According to r2SCAN with HSE06's shift, amorphous Ga53Sn36Zn11 oxide (remark: a learned potential made the glass) has a refractive index at 633 nm of 1.981.
According to DFT-PBEsol, Ta2NbAsSb2 in Amm2 has a lowest optical phonon at the zone centre (negative if imaginary) of 97.64 cm⁻¹.
At the PBE0 level, Ti replacing Hf paired with a missing Hf atom in ferroelectric orthorhombic hafnium oxide (remark: the host may rearrange around Ti_Hf–v_Hf(-1); Ti_Hf–v_Hf can rearrange into a lower defect) shows a transition level above valence band (-1/-2) of 2.23 eV.
According to DFT-PBEsol, tetragonal Zn2VSe2S2 in P-4, #81 ((2,2) superlattice) has a volume of 21.7 Å³ per atom.
According to r2SCAN+rVV10, C8H5FO4 in P21/m has a nearest neighbours (H–O) of 1.02 Å, a nearest neighbours (C–H) of 1.08 Å, a nearest neighbours (C–O) of 1.23 Å, a nearest neighbours (C–F) of 1.34 Å and a nearest neighbours (C–C) of 1.38 Å.
At the DFT (r2SCAN) level, rhombohedral KBrF6 (potassium hexafluorobromate) in R-3m, #166 shows a quadrupole coupling size (Br) of 10.7 MHz, a highest NQR line (Br) of 5.37 MHz, a field gradient Vzz (F) of 20.1 ×10²¹ V/m² and a field gradient's asymmetry (F) of 0.08.
According to r2SCAN+U, triclinic Fe11V8O30 in P-1, #2 has a magnetisation of 0.60 T and a lead of parallel spins over the best other order of -65 meV per magnetic atom.
According to r2SCAN+U and HSE06, orthorhombic YMn2O5 in Pbam, #55 has a strongest infrared line of 447 cm-1, a strongest infrared line's intensity of 1769 km/mol, a total infrared intensity of 7058 km/mol and a highest polar longitudinal frequency of 738 cm-1.
According to DFT (r2SCAN), kappa-phase Zr9Mo4B has an absorption of a small sphere in water (400 to 700 nm) of 11 μm²/μm³ and an absorption of a small sphere in water (700 to 1350 nm) of 3.8 μm²/μm³.
At the DFT (r2SCAN) level, hexagonal Ti (titanium) in P6/mmm, #191 shows a compliances at 0 K (S11 + S12) of 7.44 1/TPa, a compliances at 0 K (S13) of -2.29 1/TPa and a compliances at 0 K (S33) of 5.54 1/TPa.
According to vdW-DF-C09, tetragonal Ba2STe in P4/mmm, #123 has a computed smallest direct gap of 1.901 eV.
At the DFT (r2SCAN) level, orthorhombic Y2ScZr in Amm2, #38 shows a magnetic moment of 0.00 μB per atom.
According to r2SCAN + SOC, Sr4CeHfO8 in P2/m has a valence spin splitting of 0.00 meV, a valence spin splitting coefficient α of 0.00 eV Å, a conduction spin splitting of 0.00 meV and a conduction spin splitting coefficient α of 0.00 eV Å.
At the r2SCAN and r2SCAN+rVV10 level, hexagonal In4Se3S in P63mc, #186 shows an electronic permittivity of 6.93, an ionic permittivity of 2.46, a refractive index of 2.63, a birefringence of 0.092, a reflectance below the gap of 0.202 and an electronic polarisability of 36.4 Å³ per formula unit.
At the DFT (r2SCAN) level, the InAlP2(110)–In interface shows an interface energy of 0.41 J/m².
At the DFT (r2SCAN) level, orthorhombic MoCrCoIr in Pmmm, #47 shows a mean spins with what they induce (Cr) of 1.68 μB and a mean spins with what they induce (Co) of 1.06 μB.